formula & space group & system & functional & remark & result \\
\hline
zinc-blende AlAs & - & diffusion of interstitial Ru, q=+2 & DFT-HSE06 & At the highest saddle the closed shell isn't the lowest electronic state; If the spin changes on the way, to 2 unpaired electrons, the barrier in r2SCAN in the smaller cell could be as low as 2.23 eV; If the spin changes on the way, to 4 unpaired electrons, the barrier in r2SCAN could be as low as 2.14 eV; If the spin changes on the way, to 4 unpaired electrons, the barrier in HSE06 could be as low as 2.14 eV & 3D migration barrier 2.45 eV \\
hcp Co & P6$_{3}$/mmc, #194 & diffusion of interstitial H & DFT-r2SCAN & In r2SCAN this host's supercell distorts by itself, as its close-packed layers shift by about 0.02 Å into pairs, which gains about 0.3 eV & 3D migration barrier 0.57 eV \\
β-Mn2V2O7 & C2/m & Mn migration by the vacancy mechanism, charge: 2, path: the easiest & r2SCAN+U on a learned potential's paths & - & migration barrier 0.98 eV \\
HfO2 & Pca21 & W migration by the vacancy mechanism, polar orthorhombic, on Hf's site, paired with a vacancy of Hf, charge -2 & DFT-r2SCAN & - & ΔE$_{m}$ ([1 0 0] direction) 2.92 eV; highest solute-jump saddle-point energy E$_{sp}$ 2.68 eV; upper bound on the migration barrier in the (0 1 0) plane 3.21 eV; 3D migration energy E$_{m}$ (upper bound) 4.33 eV \\
monoclinic ZrO$_{2}$ & P2$_{1}$/c, #14 & diffusion of interstitial Ca, q=+2 & DFT-HSE06 & - & migration barrier within the ($\bar{1}$ 0 2) plane 2.07 eV \\
ordered crystalline InGaZnO$_{4}$ & - & diffusion of interstitial As, q=+3 & DFT-r2SCAN & this method missed its lab check & barrier height for migration in the [0 1 0] direction 1.50 eV \\
rock-salt MgO & - & diffusion of interstitial N, q=-1 & RPA+ on r2SCAN's orbitals & this method missed its lab check & 3D migration barrier 1.27 eV \\
zinc-blende CdTe & - & diffusion of interstitial Mo, q=+1, unpaired electrons: 5 & DFT-HSE06 & this method missed its lab check & 3D migration barrier 0.24 eV \\
tetragonal SrTiO$_{3}$ & I4/mcm, #140 & diffusion of interstitial Ca, q=+2 & DFT-r2SCAN & - & 3D migration barrier 1.40 eV \\
chalcopyrite AgGaTe$_{2}$ & - & migration of the Ag vacancy, ion charge: 1, path: the easiest & r2SCAN+rVV10 on a learned potential's paths & - & migration barrier 0.53 eV \\
In2O3 & - & Sc migration by the vacancy mechanism, bixbyite, on In's site, paired with a vacancy of In, charge -3 & RPA+ on HSE06's orbitals & this method missed its lab check & 3D migration barrier 2.26 eV \\
BN & F-43m & S migration by the interstitial mechanism, zinc-blende, charge +2, unpaired electrons: 2 & DFT-r2SCAN & If the spin changes on the way, to 0 unpaired electrons, the barrier in r2SCAN could be as low as 4.10 eV; If the spin changes on the way, to 0 unpaired electrons, the barrier in HSE06 could be as low as 4.08 eV & 3D migration barrier 4.83 eV \\
GaN & P63mc & Be migration by the interstitial mechanism, wurtzite, charge +2 & DFT-r2SCAN & - & migration barrier within the (0 0 1) plane 0.82 eV; 3D migration energy E$_{m}$ (upper bound) 1.93 eV \\
β-Si$_{3}$N$_{4}$ & - & diffusion of interstitial Sn, q=+2 & DFT-HSE06 & this method missed its lab check & barrier height for migration in the [0 0 1] direction 0.09 eV \\
zinc-blende CdSe & F$\bar{4}$3m, #216 & diffusion of interstitial Cd, ion charge: 2, path: the easiest & r2SCAN+rVV10 on a learned potential's paths & - & migration barrier 0.49 eV \\
ZrTaN & P4/nmm, #129 & migration of the N vacancy, path: the easiest & r2SCAN on a learned potential's paths & - & migration barrier 2.32 eV \\